## Cs2MoICl5 (C2)
r2SCAN+U+rVV10 results
unit cell volume (36 atoms): 1164 Å³
volume per atom: 32.34 Å³

## Al3Te4 (Fd-3m)
DFT-PBE results
unit cell volume (56 atoms): 1602 Å³

## Ga3Al3N5P (P3m1)
DFT-PBEsol results
unit cell volume (Z = 1): 146.6 Å³

## Hf2MoSi2 (P4/mbm)
DFT-PBEsol results
unit cell volume (Z = 2): 163.2 Å³

## CdSnCl6 (R-3)
DFT-HSE06 results
unit cell volume (hexagonal axes, 24 atoms): 614.3 Å³

## SrRh2GeAs (Fmm2)
DFT-PBEsol results
unit cell volume: 371.3 Å³
number of formula units Z: 4

## TaCu5 (R-3c)
MACE-MPA-0 (machine-learned potential) results
unit cell volume (hexagonal axes, Z = 6): 471.1 Å³
volume per atom: 13.09 Å³

## Pt5S4 (P2_1/c)
PET-OMAD-S (machine-learned potential) results
unit cell volume: 295.8 Å³
number of formula units Z: 2
volume per atom: 16.43 Å³